First-principles data

Task: estimate the r²SCAN result for Ga₄RhGd₂Ge₂ (space group I4/mmm).
Answer: number of 4p electrons per germanium atom in filled states 2.8 and occupied Ge 4p band center relative to the Fermi level -2.59 eV

Task: estimate the PBEsol result for MoCu₂O₄ (space group C2/c).
Answer: calculated energy band gap 1.07 eV

Q: What does r²SCAN give for Bi2SiO5 (space group Cmc21)?
A: The d_max from Si to its first coordination shell is 1.666 Å.

Q: What does r²SCAN give for NbO2 (space group C2/m)?
A: The elastic stiffness constant C46 is -6.0 GPa.